* LiZn2ScO4 in I-42m: hybrid DFT (HSE06) cell volume V 192.6 Å³, number of formula units Z 2
* In$_2$Cu$_4$Au$_3$ in C2/m: SevenNet-l3i5 (machine-learned potential) unit-cell volume 290.8 Å³, number of formula units Z 2